Computed values

[GGA-PBEsol] LiSbTe2 (P4mm): cell volume (Z = 1) = 111.9 Å³
[PET-OMAD-S (machine-learned potential)] TaNbC2 (P-6m2): cell volume (4 atoms) = 51.71 Å³
[vdW-DF] ZnTiH6 (Fm-3m): cell volume (Z = 4) = 387.0 Å³
[MACE-MPA-0 (machine-learned potential)] G-phase MnAl12: cell volume = 409.4 Å³, number of formula units Z = 2
[GGA-PBE] Tb3Fe6In2 (Im-3m): cell volume = 794.2 Å³, number of formula units Z = 4
[r²SCAN] Cu7Sn6Bi2 (P-3m1): cell volume = 301.4 Å³, number of formula units Z = 1
[r²SCAN] Tm2Mn12InSn11 (P-6m2): cell volume = 507.0 Å³, number of atoms in the cell = 26
[HSE06+D3] BiSbBr6 (R3): cell volume (hexagonal axes) = 799.7 Å³, number of formula units Z = 3